DFT results

Q: What does r²SCAN+rVV10 give for Mo3Te4S2 (space group P3m1) (remark: has imaginary modes)?
A: The softest phonon mode frequency (negative if unstable) is -10 cm-1.